First-principles data

double perovskite Ba<sub>2</sub>YBiO<sub>6</sub> by r2SCAN meta-GGA → bulk modulus (K) 128 GPa